First-principles data

formula, symmetry, case, functional, result, experimental value
Y2Ga2Al3, "C2/m, no. 12", -, r2SCAN, ΔE_hull 60 meV/atom; cohesive energy Ec 4.07 eV per atom; Fermi-level density of states 0.40 per eV per atom; band-structure Sommerfeld coefficient γ_band 6.58 mJ/(mol K²); ρ_calc 4.73 g/cm^3, -
Fe3Ni, "P4/mmm, no. 123", -, r2SCAN, ΔE_hull 42 meV/atom; cohesive energy Ec 4.69 eV per atom; Fermi-level density of states 0.64 per eV per atom; band-structure Sommerfeld coefficient γ_band 6.04 mJ/(mol K²); ρ_calc 8.10 g/cm^3, -
Ca2Au6Sb, "P-3m1, no. 164", -, r2SCAN, ΔE_hull 43 meV/atom; cohesive energy Ec 3.59 eV per atom; Fermi-level density of states 0.32 per eV per atom; band-structure Sommerfeld coefficient γ_band 6.75 mJ/(mol K²); ρ_calc 11.71 g/cm^3; heat of formation with spin-orbit effects included -0.557 eV per atom, -
Pt4Cu7, "P-1, no. 2", -, r2SCAN, ΔE_hull 40 meV/atom; cohesive energy Ec 4.67 eV per atom; Fermi-level density of states 0.47 per eV per atom; band-structure Sommerfeld coefficient γ_band 12.1 mJ/(mol K²); ρ_calc 14.15 g/cm^3; heat of formation with spin-orbit effects included -0.123 eV per atom, -
MgTi2Rh5B2, "P4/mbm, no. 127", -, r2SCAN, ΔE_hull 47 meV/atom; cohesive energy Ec 5.80 eV per atom; Fermi-level density of states 0.26 per eV per atom; band-structure Sommerfeld coefficient γ_band 6.0 mJ/(mol K²); ρ_calc 8.55 g/cm^3, -
Ta4NbW5, "P4/mmm, no. 123", -, r2SCAN, ΔE_hull 16 meV/atom; cohesive energy Ec 7.89 eV per atom; Fermi-level density of states 0.74 per eV per atom; band-structure Sommerfeld coefficient γ_band 17.5 mJ/(mol K²); ρ_calc 17.15 g/cm^3; heat of formation with spin-orbit effects included -0.082 eV per atom, -
MnCoZn, "P3m1, no. 156", -, r2SCAN, ΔE_hull 113 meV/atom; cohesive energy Ec 3.18 eV per atom; Fermi-level density of states 0.63 per eV per atom; band-structure Sommerfeld coefficient γ_band 4.41 mJ/(mol K²); ρ_calc 7.80 g/cm^3, -
CuCo3O4, I4/mcm, -, "harmonic phonons (r²SCAN+U, with PBEsol+U's Born charges)", "ω_upper/ω_lower of the lowest-lying phonon gap (r2SCAN+U, 1 if none) 1; phonon zero-point energy EZP from r2SCAN with a Hubbard U correction 54.8 meV/atom; r2SCAN+U vibrational entropy S_vib at 298 K 169.6 J/(mol K); r2SCAN+U harmonic constant-volume heat capacity at 298 K 165.6 J/(mol K); harmonic volumetric heat capacity at 298 K (r2SCAN+U) 3.56 MJ/(m³·K)", -
MgRhIn2, "Cmcm, no. 63", -, r2SCAN, ΔE_hull 19 meV/atom; cohesive energy Ec 3.39 eV per atom; Fermi-level density of states 0.35 per eV per atom; band-structure Sommerfeld coefficient γ_band 3.28 mJ/(mol K²); ρ_calc 7.39 g/cm^3, -
Y2Al2Sn, "Cmmm, no. 65", -, r2SCAN, ΔE_hull 92 meV/atom; cohesive energy Ec 4.34 eV per atom; Fermi-level density of states 0.34 per eV per atom; band-structure Sommerfeld coefficient γ_band 3.95 mJ/(mol K²); ρ_calc 5.06 g/cm^3; heat of formation with spin-orbit effects included -0.598 eV per atom, -
VSn2Se6, "P-31m, no. 162", "two-dimensional crystal, 2-layer stack", PBEsol+DMFT, coefficient of the T-linear term in the electronic heat capacity 9.063 mJ/(mol K²), -
Sc2MgFe, I4/mmm, "double counting: fixed, bands: r2scan, kelvin: 600", r²SCAN+DMFT at 600 K with a fixed double counting, "DMFT magnetic-ion character of the band-edge states (lesser of the two edge values, 0 if there is no gap or a broad band defines it) 0.00 %; electronic heat capacity coefficient by DMFT 11.2 mJ/(mol K²)", -
Fe2IrAl, "F-43m, no. 216", -, r2SCAN, ΔE_hull 93 meV/atom; cohesive energy Ec 5.44 eV per atom; Fermi-level density of states 0.68 per eV per atom; band-structure Sommerfeld coefficient γ_band 6.44 mJ/(mol K²); ρ_calc 10.73 g/cm^3; heat of formation with spin-orbit effects included -0.420 eV per atom, -
Sc2Fe3Si5, "P4/mnc, no. 128", -, r2SCAN, ΔE_hull 0.0 meV/atom; cohesive energy Ec 5.09 eV per atom; Fermi-level density of states 0.36 per eV per atom; band-structure Sommerfeld coefficient γ_band 8.4 mJ/(mol K²); ρ_calc 4.95 g/cm^3, density = 4.82 g/cm³
YAl3, P63/mmc, -, r2SCAN, ΔE_hull 15 meV/atom; cohesive energy Ec 4.18 eV per atom; Fermi-level density of states 0.25 per eV per atom; band-structure Sommerfeld coefficient γ_band 2.32 mJ/(mol K²); ρ_calc 3.66 g/cm^3, YAl3 (phase not stated): density = 3.613 g/cm³ (X-ray density)
VWSi2C4, "P3m1, no. 156", in the NbWSi2C4 lattice, PBEsol+DMFT, coefficient of the T-linear term in the electronic heat capacity 6.848 mJ/(mol K²), -
Rh2IrO6, "P42/mnm, no. 136", -, r2SCAN, ΔE_hull 0.0 meV/atom; cohesive energy Ec 4.87 eV per atom; Fermi-level density of states 0.44 per eV per atom; band-structure Sommerfeld coefficient γ_band 9.45 mJ/(mol K²); ρ_calc 8.72 g/cm^3; heat of formation with spin-orbit effects included -0.995 eV per atom, -
D019 Fe3Sn, -, -, r2SCAN, isochoric molar heat capacity at 50 K 26.4 J/(mol K); isochoric molar heat capacity at 100 K 62.4 J/(mol K); isochoric molar heat capacity at 200 K 87.2 J/(mol K); isochoric molar heat capacity at 298 K 94.0 J/(mol K); isochoric molar heat capacity at 600 K 98.4 J/(mol K); isochoric molar heat capacity at 1000 K 99.2 J/(mol K), -
Co3PdNi4, Pmm2, -, PBEsol+DMFT, coefficient of the T-linear term in the electronic heat capacity 157.68 mJ/(mol K²), -
Li2Pd4HgGe, "R-3m, no. 166", -, r2SCAN, ΔE_hull 0.0 meV/atom; cohesive energy Ec 3.48 eV per atom; Fermi-level density of states 0.43 per eV per atom; band-structure Sommerfeld coefficient γ_band 8.08 mJ/(mol K²); ρ_calc 10.06 g/cm^3; heat of formation with spin-orbit effects included -0.505 eV per atom, -
TiAgZnAl, F-43m, -, PBEsol+DMFT, coefficient of the T-linear term in the electronic heat capacity 6.472 mJ/(mol K²), -
CaRu2S5O, Cm, -, PBEsol+DMFT, coefficient of the T-linear term in the electronic heat capacity 6.957 mJ/(mol K²), -
ScAl(BO3)2, R-3, -, r2SCAN, S_vib at 50 K 2 J/(mol K); S_vib at 100 K 15 J/(mol K); S_vib at 200 K 62 J/(mol K); S_vib at 298 K 112 J/(mol K); S_vib at 600 K 238 J/(mol K); S_vib at 1000 K 351 J/(mol K), -
Ta2W4Ti, "R-3m, no. 166", -, PBEsol+DMFT, coefficient of the T-linear term in the electronic heat capacity 18.459 mJ/(mol K²), -